Calculated properties

compound  symmetry  case  theory  remark  result  experiment
ZrO$_2$(101) [P4$_2$/nmc]/Li$_2$Se(111) [Fm$\bar{3}$m] interface  -  -  r2SCAN+rVV10  -  work of interfacial separation 0.677 J/m2; shortest nearest-neighbor distance across the interface 1.86 angstrom; interface dipole potential step ΔV 0.824 eV  -
TiFe  Pm-3m  (221) surface, no spin  r2SCAN  -  work function 4.0 eV  -
Cu5AuZn4  P4/mmm  -  r2SCAN  -  reflectance trough wavelength 430 nm; minimum reflectance of the dip 42 %  -
Cl10 Mn3 Tl4  I4/mmm  -  r2SCAN+U+rVV10  -  spacing between the uppermost valence band and the next one of like spin 0.00 eV  -
Ga4 S4 Se1 Te1  Imm2  -  r2SCAN  doubtful: the k-mesh, or the interpolation on it, may be too coarse  average linear CTE at room temperature 8.208 10⁻⁶/K; macroscopic Grüneisen parameter at room temperature 0.522  -
KAsO3  Pbcn  -  r2SCAN  -  EFG tensor eigenvalue V$_{zz}$ for As -19.9 ×10²¹ V/m²; η$_Q$(As) 0.51; absolute value of eQV_zz/h at the arsenic nucleus 149 MHz; highest pure quadrupole resonance frequency of arsenic 77.9 MHz  -
K2LaPuO6  Fm-3m  -  r2SCAN+U  -  EFG tensor eigenvalue V$_{zz}$ for K 0.00 ×10²¹ V/m²; EFG tensor eigenvalue V$_{zz}$ for La -0.044 ×10²¹ V/m²; η$_Q$(La) 0.00; absolute value of eQV_zz/h at the lanthanum nucleus 0.220 MHz; highest pure quadrupole resonance frequency of lanthanum 0.047 MHz; EFG tensor eigenvalue V$_{zz}$ for Pu 0.00 ×10²¹ V/m²  -
Au1 Na2 Sb1  Cmcm  -  HSE06  -  theoretical maximum bandgap in the neighbourhood of the Fermi energy 0.624 eV; theoretical highest occupied to lowest unoccupied eigenvalue gap 0.624 eV  -
BeO(10$\bar{1}$0) [P6$_3$mc]/AlN(10$\bar{1}$0) [P6$_3$mc] heterojunction  -  -  r2SCAN+rVV10 with HSE06 band edges  -  VBO (BeO − AlN) -1.86 eV; CBO (BeO − AlN) 2.09 eV  -
Al1 B1 In2 Sb4(010) surface  Cm  4.3 Å film  r2SCAN  -  E$_{surf}$ 0.3 J/m2  -
VAl  P4/mmm  -  r2SCAN  -  magnetic moment 0.0 μ_B/atom  -
Ba1 H1 Mg1 P1  P4/nmm  on the lattice of BaMgAsH  HSE06  -  bulk modulus B 34 GPa  -
Br6 Ce1 K2 Rb1  P2$_1$/c  -  r2SCAN+U  -  formation energy per atom -2.1 eV atom⁻¹  -
Ba1 Mg2 O7 Zr2  I4/mmm  -  r2SCAN  -  C$_{11}$ 327 GPa; C$_{12}$ 105 GPa; C$_{13}$ 84.3 GPa; C$_{33}$ 236 GPa; C$_{44}$ 85.5 GPa; C$_{66}$ 98.5 GPa  -
B1 S3 Se4 Y8  R$\bar{3}$m  -  r2SCAN  -  ratio of absorption cross-section to particle volume for a small sphere suspended in water at wavelengths of 400 to 700 nm 29 μm²/μm³; ratio of absorption cross-section to particle volume for a small sphere suspended in water at wavelengths of 700 to 1350 nm 13 μm²/μm³  -
Cs2IrBr6  Fm-3m  -  r2SCAN+rVV10  -  theoretical band gap E$_g$ 0.0 eV  -
Al1 B1 Ba1 F2 O3  P$\bar{6}$2c  at 300 K  r2SCAN  -  cutoff frequency for 50% of the phonon heat transport in 100 nm grains 80 cm^-1; cutoff frequency for 90% of the phonon heat transport in 100 nm grains 404 cm^-1  -
Au1 Ge2 La2 Pd1  P$\bar{6}$m2  -  r2SCAN  -  formation energy per atom -1.0 eV atom⁻¹  -
Mg1 Rh4 Zr3  R$\bar{3}$m  -  r2SCAN  elastically unstable  C$_{11}$ 217 GPa; C$_{12}$ 148 GPa; C$_{13}$ 120 GPa; C$_{33}$ 244 GPa; C$_{44}$ 3.9 GPa; C$_{14}$ -28.6 GPa  -
Bi1 Cu2 O6 Ru1  C2/c  -  r2SCAN+U  -  Cu magnetic moment -0.59 Bohr magnetons; Ru magnetic moment 1.41 Bohr magnetons  -
Sc$_{0.25}$Hf$_{0.75}$CoGe  Pnma  configurationally random alloy  r2SCAN  -  alloy mixing energy E$_{mix}$ 1.3 meV atom⁻¹; ΔH$_{mix}$/[x(1 − x)] 0.020 eV per shared site; net spin magnetization 0.25 μ_B/atom; D$_{calc}$ 10.1 g cm⁻³; unit-cell volume increase over the Vegard value -0.1 %  -
2H-WS2  P63/mmc  La on W's site  r2SCAN+rVV10 with HSE06 band edges  -  unpaired-electron count n$_{unp}$ at a net charge of -2 1  -
diopside (CaMgSi$_2$O$_6$)  C2/c  -  HSE06+D3  -  formation energy per atom -3.1 eV atom⁻¹  formation enthalpy -3206.2 kJ/mol (diopside, 298 K)
Mg6 Mn1 O8 V1  P4/mmm  -  r2SCAN+U  -  magnetic moment 0.0 μ_B/atom  -